First-principles data

InGeCrF6 (P3) was studied in LDA (remark: another spin order may be lower), where its total magnetic moment equals 3.00 μB per formula unit.
Within r2SCAN+D4, Hg7Ge5F18 (P321, no. 150) is found to have a net magnetic moment of 0.00 μB per formula unit.
Within r2SCAN, Li3Ta8Ru3Ir5Sn3Ge5 (R3m, no. 160) is found to have a net magnetisation of 0.00 μB per formula unit.
the Nb-Mo compound NbMo2 (Fmmm, no. 69) was studied in r2SCAN, where its magnetic moment equals 0.00 μB/formula unit.
Within revTPSS, MAX-phase Zr2GaC is found to have a total magnetic moment per formula unit of 0.00 μB.
Within PBEsol+SOC, Ti3CuZn2 (P4/mmm) (remark: doubtful) is found to have a net magnetic moment of 0.47 μB per formula unit.
Within LDA, the Mn-Hg-Cd compound Mn2HgCd (Fm-3m, no. 225) is found to have a magnetic moment of 0.00 μB/formula unit.
Within r2SCAN+rVV10, Na4SnO4 (sodium tin oxide) (P-1, no. 2) is found to have a magnetic moment of 0.00 μB per formula unit.
Within PBE+U, BaMnF4 (barium manganese fluoride) (Cmc2_1, no. 36) is found to have a magnetic moment per formula unit of 0.00 μB.
Within r2SCAN, NaNbF6 (sodium niobium fluoride) (R-3, no. 148) is found to have a net magnetisation of 0.00 μB per formula unit.
Within r2SCAN, palladosilicide (Pd2Si) is found to have a magnetic moment of 0.00 μB per formula unit.
Within PBEsol, CrZrCN (R3m, no. 160) (remark: not the ground state) is found to have a net magnetic moment of 2.13 μB/formula unit.
Within r2SCAN, TaNiRhZn (F-43m) is found to have a net magnetisation of 0.00 μB per formula unit.
TaNbS (P4/nmm) was studied in vdW-DF-cx, where its magnetic moment per formula unit equals 0.00 μB.
the Mn-Ga compound MnGa (P2_13, no. 198) was studied in r2SCAN (remark: another spin order may be lower), where its net magnetic moment equals 2.97 μB/formula unit.
Y3AlN2 (yttrium aluminum nitride) (P6_3/mmc, no. 194) was studied in rev-vdW-DF2, where its net moment equals 0.00 μB/formula unit.